r2SCAN gives a dilute solid solution of selenium in NbZr5C6 [#12] a solution energy of Se on the C site of 0.31 eV, a heat of solution of selenium on the carbon sublattice at the solubility limit of 2.51 eV and a change in supercell volume on replacing one carbon atom with selenium of 14.2 Å^3.